Simulation summary

With r2SCAN meta-GGA, we obtain for SnGe₈C (space group R3m) a unit cell volume (hexagonal axes, Z = 3) of 655.2 Å³.
With SevenNet-0 (machine-learned potential), we obtain for MoSi2-type Au2Al (space group I4/mmm) a unit cell volume (6 atoms) of 101.5 Å³.
With r2SCAN meta-GGA, we obtain for UPt₆Cu (space group P4/mmm) a unit cell volume (Z = 1) of 128.7 Å³ and a volume per atom of 16.09 Å³.
Calculations on CrSnF₇ (space group C222₁) with r²SCAN+U+rVV10 yield a unit cell volume of 433.1 Å³, a number of atoms in the cell of 36 and a volume per atom of 12.03 Å³.